First-principles data

Task: estimate the r2SCAN result for Sr2Zn3In5 (space group P-4m2, no. 115).
Answer: 450 nm reflectance 67 %, 550 nm reflectance 61 %, 633 nm reflectance 64 % and 650 nm reflectance 64 %